LuRh3B2 (P6/mmm) / DFT (r2SCAN) / number of 5d electrons per lutetium atom in filled states 2.0 / centre of gravity of the occupied Lu 5d states with respect to the Fermi energy -3.09 eV / number of 4f electrons per lutetium atom in filled states 14 / centre of gravity of the occupied Lu 4f states with respect to the Fermi energy -5.00 eV / number of 4d electrons per rhodium atom in filled states 8.2 / centre of gravity of the occupied Rh 4d states with respect to the Fermi energy -3.38 eV
Bi2Sn2Sr (P21/m, #11) / r²SCAN+rVV10 / number of 5s electrons per tin atom in filled states 1.6 / centre of gravity of the occupied Sn 5s states with respect to the Fermi energy -6.83 eV / number of 5p electrons per tin atom in filled states 2.5 / number of 6s electrons per bismuth atom in filled states 1.9 / centre of gravity of the occupied Bi 6s states with respect to the Fermi energy -10.91 eV / number of 6p electrons per bismuth atom in filled states 3.6
CuRb5P2 (P63/mmc, #194) / r²SCAN+rVV10 / number of 4p electrons per rubidium atom in filled states 6.0 / VBM-referenced center of mass of the occupied Rb 4p partial DOS -12.61 eV / number of 3d electrons per copper atom in filled states 9.8 / VBM-referenced center of mass of the occupied Cu 3d partial DOS -2.23 eV / number of 3p electrons per phosphorus atom in filled states 4.7 / VBM-referenced center of mass of the occupied P 3p partial DOS -1.19 eV
Co9Nb2La (R-3m, #166) / DFT (r2SCAN) / number of 3d electrons per cobalt atom in filled states 7.7 / centre of gravity of the occupied Co 3d states with respect to the Fermi energy -2.70 eV
Cr2SeS2 (Immm, #71) / DFT (r2SCAN) / number of 3d electrons per chromium atom in filled states 4.7 / VBM-referenced center of mass of the occupied Cr 3d partial DOS -2.51 eV / number of 4p electrons per selenium atom in filled states 4.8 / VBM-referenced center of mass of the occupied Se 4p partial DOS -2.55 eV / number of 3p electrons per sulfur atom in filled states 4.6 / VBM-referenced center of mass of the occupied S 3p partial DOS -3.54 eV
Sc2InSb (I-4m2) / DFT (r2SCAN) / number of 3d electrons per scandium atom in filled states 1.9 / centre of gravity of the occupied Sc 3d states with respect to the Fermi energy -1.71 eV / number of 5s electrons per indium atom in filled states 1.3 / centre of gravity of the occupied In 5s states with respect to the Fermi energy -5.44 eV / number of 5p electrons per indium atom in filled states 2.4 / centre of gravity of the occupied In 5p states with respect to the Fermi energy -2.37 eV
VCrGeC (P-3m1) / DFT (r2SCAN) / number of 4p electrons per germanium atom in filled states 2.8 / centre of gravity of the occupied Ge 4p states with respect to the Fermi energy -3.76 eV / number of 2p electrons per carbon atom in filled states 3.3 / centre of gravity of the occupied C 2p states with respect to the Fermi energy -4.64 eV
VTiAs (Pnma, #62) / DFT (r2SCAN) / number of 3d electrons per titanium atom in filled states 3.1 / centre of gravity of the occupied Ti 3d states with respect to the Fermi energy -2.15 eV / number of 3d electrons per vanadium atom in filled states 4.1 / centre of gravity of the occupied V 3d states with respect to the Fermi energy -1.95 eV / number of 4s electrons per arsenic atom in filled states 1.5 / centre of gravity of the occupied As 4s states with respect to the Fermi energy -12.56 eV
CsK2YbP2O8 (P-3m1, #164) / DFT (r2SCAN) / number of 4f electrons per ytterbium atom in filled states 13 / VBM-referenced center of mass of the occupied Yb 4f partial DOS -1.26 eV / number of 3p electrons per phosphorus atom in filled states 1.1 / VBM-referenced center of mass of the occupied P 3p partial DOS -4.90 eV / number of 2p electrons per oxygen atom in filled states 5.1 / VBM-referenced center of mass of the occupied O 2p partial DOS -2.58 eV
C16H18ClNO (P-1, #2) / r²SCAN+rVV10 / number of 2p electrons per carbon atom in filled states 2.9 / VBM-referenced center of mass of the occupied C 2p partial DOS -4.52 eV / number of 1s electrons per hydrogen atom in filled states 0.7 / VBM-referenced center of mass of the occupied H 1s partial DOS -5.04 eV / number of 2p electrons per oxygen atom in filled states 4.7 / VBM-referenced center of mass of the occupied O 2p partial DOS -3.25 eV
PdVTi2N (P4/mmm, #123) / DFT (r2SCAN) / number of 2p electrons per nitrogen atom in filled states 4.2 / centre of gravity of the occupied N 2p states with respect to the Fermi energy -5.64 eV
CaPd(BO3)2 (R-3) / DFT (r2SCAN) / number of 4d electrons per palladium atom in filled states 7.9 / VBM-referenced center of mass of the occupied Pd 4d partial DOS -3.39 eV / number of 2p electrons per boron atom in filled states 1.0 / VBM-referenced center of mass of the occupied B 2p partial DOS -4.64 eV / number of 2p electrons per oxygen atom in filled states 4.9 / VBM-referenced center of mass of the occupied O 2p partial DOS -3.11 eV